Calculated properties

formula & functional & remark & electron barrier [eV] & hole barrier [eV] & measured \\
\hline
R-3m Bi(0001) on F-43m ZnS(100) & r²SCAN+rVV10 with HSE06 band edges & this method failed a lab check: a barrier's change between two metals on one substrate & 1.86 & 1.54 & Bi on ZnS: Schottky barrier for electrons 1.14 eV (300 K, n-type, highest reported value) \\
TiSi(110) (Pnma) deposited on InGaAs2(100) (P-4m2) [zincblende (110)] & r²SCAN+rVV10 with HSE06 band edges & this method failed a lab check: a barrier's change between two metals on one substrate & 0.0844 & 0.475 & - \\
I4/mcm Zr2Si(101) on Pmn21 Te2SO7(010) & r²SCAN+rVV10 with HSE06 band edges & this method failed a lab check: a barrier's change between two metals on one substrate & 1.78 & 3.05 & - \\
TiAl3(001) (I4/mmm) deposited on Cu2HgGeS4(001) (I-42m) & r²SCAN+rVV10 with HSE06 band edges & this method failed a lab check: a barrier's change between two metals on one substrate & 0.553 & 0.530 & - \\
CaSi contact on Si(110), with Ge segregation & r²SCAN with HSE06 band edges & this method failed its lab check & 0.52 & 0.60 & - \\
Ag2F(10-10) (P-3m1) deposited on ZrOS(100) (P213) & r²SCAN+rVV10 with HSE06 band edges & this method failed a lab check: a barrier's change between two metals on one substrate & 2.03 & 1.45 & - \\
TbHg(100) (Pm-3m) deposited on Er2O2Se(01-11) (P-3m1) & r²SCAN+rVV10 with HSE06 band edges & this method failed a lab check: a barrier's change between two metals on one substrate; 4f levels left out & 0.450 & 2.52 & - \\
Cmcm YGe3(021) on R-3 CaSnF6(01-12) & r²SCAN+rVV10 with HSE06 band edges & this method failed a lab check: a barrier's change between two metals on one substrate & 1.07 & 6.90 & - \\